With r2SCAN, we obtain for BaBeSi2O6 (space group P21/c) a unit cell volume of 517.6 Å³ and a number of formula units Z of 4.
Calculations on ZrSi2O6 (space group P-31m, no. 162) with rigid-ion Morse (force field) yield a volume of the conventional unit cell of 87.48 Å³ and a number of atoms in the cell of 9.
With HSE06, we obtain for BaSeO3 (space group Fm-3m, no. 225) a conventional cell volume (160 atoms) of 4213 Å³.
Calculations on CeAl2PuO6 (space group C2) with r2SCAN+U yield a unit cell volume of 213.2 Å³ and a number of formula units Z of 2.
Calculations on TiFeNiPt (space group P4/mmm, no. 123) with LDA yield a unit cell volume of 97.44 Å³ and a number of atoms in the cell of 8.
Calculations on MgCu3S2Se2 (space group P3m1) with PET-OMAD-S (machine-learned potential) yield a unit cell volume (8 atoms) of 156.4 Å³.
Calculations on Hf4Mn3Ir (space group Pmmm) with r2SCAN yield a volume of the unit cell of 139.9 Å³ and a number of atoms in the cell of 8.
With SevenNet-0 (machine-learned potential), we obtain for Na2CuSbO4 (space group P-6m2) a unit cell volume of 114.0 Å³ and a number of formula units Z of 1.
Calculations on Li2SrPbP2 (space group P-3m1, no. 164) with r2SCAN yield a unit-cell volume of 128.3 Å³ and a number of formula units Z of 1.
Calculations on CdSe (space group P6_3/mmc, no. 194) with PET-MAD-S 1.6 (machine-learned potential) yield a unit cell volume of 92.72 Å³ and a number of atoms in the cell of 4.
Calculations on LiSbO3 (space group R3c, no. 161) with r2SCAN yield a cell volume (hexagonal axes, Z = 6) of 306.9 Å³ and a volume per atom of 10.23 Å³.
Calculations on C13H9CuN3O3S2 (space group P-1, no. 2) with r2SCAN+rVV10 yield a conventional cell volume (62 atoms) of 666.5 Å³.